We ran r2SCAN0 on sulvanite copper niobium sulfide in P-43m and found that its cell volume V (8 atoms) is 169.0 Å³. When Sc4O3Se3 in P2/m is calculated with SevenNet-0 (machine-learned potential), the unit cell volume is 193.8 Å³ and the number of atoms in the cell is 10. When BaRh2Sn in Pmmn is calculated with MACE-MPA-0 (machine-learned potential), the volume of the unit cell (8 atoms) is 205.2 Å³. We ran DFT-LDA on HgS (mercury(II) sulfide) in Cmc21 and found that its volume of the unit cell (8 atoms) is 201.1 Å³. When Zr2Al in I4/mmm is calculated with r²SCAN, the unit cell volume is 124.4 Å³ and the number of formula units Z is 2. When Rh3In4 in R-3m is calculated with r²SCAN, the unit cell volume (hexagonal axes, 21 atoms) is 384.4 Å³. When HfCoP in P-62m is calculated with SOGGA, the unit-cell volume is 118.4 Å³ and the number of atoms in the cell is 9. When Ge2OCl2 in C2/m is calculated with r2SCAN+rVV10, the unit cell volume (20 atoms) is 476.2 Å³. We ran r²SCAN on Cu2VO5 in Pnnm and found that its cell volume V is 414.7 Å³ and its number of formula units Z is 4. We ran r²SCAN on Li2CuP2 in Immm and found that its cell volume is 146.3 Å³, its number of formula units Z is 2 and its volume per atom is 14.63 Å³. When NiCu3Al3 in R3m is calculated with HISS, the volume of the conventional unit cell (hexagonal axes, Z = 3) is 271.5 Å³. When Te (tellurium) in P41 is calculated with HSE06+D3(BJ), the conventional cell volume (4 atoms) is 122.3 Å³ and the volume per atom is 30.58 Å³. We ran r²SCAN on W2Si in I4/mcm and found that its conventional cell volume (Z = 4) is 172.9 Å³. We ran GGA-PBEsol on Ag4IrPtNi2Al8 in Fmm2 and found that its cell volume V (Z = 4) is 938.7 Å³. When TiNbO3N in P1 is calculated with r²SCAN, the unit cell volume (Z = 2) is 123.0 Å³. We ran HSE on Zr3Pd4In2 in P-3m1 and found that its cell volume is 164.8 Å³, its number of formula units Z is 1 and its volume per atom is 18.31 Å³. When La2Pd2O3N in Fmmm is calculated with GGA-PBEsol, the volume of the unit cell (32 atoms) is 445.7 Å³ and the volume per atom is 13.93 Å³. When Hf2ZrVO8 in P-42m is calculated with r²SCAN, the cell volume (12 atoms) is 127.9 Å³. When SrCuSF in P4/nmm is calculated with PET-MAD-S 1.6+D3(BJ) (machine-learned potential), the cell volume V is 131.7 Å³ and the number of formula units Z is 2. We ran GGA-PBEsol on SrCaAsH in Pmmm and found that its unit cell volume is 94.07 Å³ and its number of formula units Z is 1. We ran GGA-PBE on Ti8O in P-3m1 and found that its volume of the unit cell (9 atoms) is 142.5 Å³ and its volume per atom is 15.83 Å³. We ran r²SCAN on CoO2 (cobalt(IV) oxide) in I-42d and found that its volume of the unit cell (12 atoms) is 226.1 Å³ and its volume per atom is 18.84 Å³. When Sr2Cu3As4 in P-4m2 is calculated with r²SCAN, the unit cell volume is 181.6 Å³ and the number of atoms in the cell is 9. We ran SevenNet-l3i5 (machine-learned potential) on Co3Fe in Pmmn and found that its unit cell volume (Z = 2) is 84.53 Å³.